Calculated properties

Calculations on RuOF2 (P21) with r2SCAN yield a valence-band separation E_v1 − E_v2 within the VBM spin channel of 0.01 eV.
Calculations on Tl₂MoBr₄Cl₂ (C2/m) with r2SCAN+U+rVV10 yield a valence-band separation E_v1 − E_v2 within the VBM spin channel of 0.02 eV.
Calculations on Tl2USb2S6 (P-1) with r2SCAN+rVV10 yield a valence-band separation E_v1 − E_v2 within the VBM spin channel of 0.04 eV.
With r2SCAN+U, we obtain for Li₂MnSn₃O₈ (R-3m) a valence-band separation E_v1 − E_v2 within the VBM spin channel of 0.00 eV.
Calculations on NaLi2CeBi2 (P-3m1) with r2SCAN+rVV10 yield a valence-band separation E_v1 − E_v2 within the VBM spin channel of 0.09 eV.
Calculations on NpHBr₆ (C2/m) with r2SCAN+rVV10 yield a valence-band separation E_v1 − E_v2 within the VBM spin channel of 0.02 eV.
Calculations on CsMnAmSe₃ (Cmcm) with r2SCAN+rVV10 yield a valence-band separation E_v1 − E_v2 within the VBM spin channel of 0.07 eV.
Calculations on RaMnPoO₆ (P312) with r2SCAN yield a valence-band separation E_v1 − E_v2 within the VBM spin channel of 0.02 eV.